DFT results

## PbSi3CGe3 (#38)
DFT-LDA results
cell volume V: 291.6 Å³
number of formula units Z: 2
volume per atom: 18.23 Å³

## MgAl2TiO6 (#146)
BEEF-vdW results
unit cell volume (hexagonal axes): 287.2 Å³
number of formula units Z: 3

## BaSr3Mg2Sb2As2 (Cm)
HISS results
cell volume: 650.2 Å³
number of formula units Z: 2
volume per atom: 32.51 Å³

## Nb2Mo2Ge3Si5 (Amm2)
MACE-MPA-0 (machine-learned potential) results
volume of the conventional unit cell: 351.8 Å³
number of formula units Z: 2

## Al3P2Sb (#44)
r2SCAN meta-GGA results
cell volume (12 atoms): 277.9 Å³

## K4Bi2O (#139)
vdW-DF3-opt2 results
unit cell volume: 398.3 Å³
number of formula units Z: 2

## ScNbO4 (#115)
DFT (PBEsol) results
unit cell volume (6 atoms): 62.42 Å³

## C7H6N4Te3 (#2)
rVV10 results
unit cell volume: 576.6 Å³
number of formula units Z: 2

## W2CoPt (#25)
DFT-LDA results
unit-cell volume (Z = 1): 54.95 Å³

## rock-salt RbI
HSE06 hybrid DFT results
unit cell volume (Z = 4): 414.0 Å³

## CaSb2O6 (#193)
r2SCAN meta-GGA results
volume of the unit cell (18 atoms): 245.2 Å³

## TiMoTe4 (#12)
rev-vdW-DF2 results
conventional cell volume (24 atoms): 628.4 Å³
volume per atom: 26.19 Å³